[DFT (r2SCAN)] cubic CuIrCoTa (#216): bandgap calculated with spin–orbit coupling (SOC) = 0.00 eV
[hybrid DFT (HSE06)] B0.033Ga0.967P (#186), random-alloy phase: bandgap calculated with spin–orbit coupling (SOC) = 2.14 eV